Computed values

Task: estimate the PBE+D3(BJ) result for a nanosheet of 3R-MoSe2 (2 layers).
Answer: cleavage energy 0.58 J m⁻²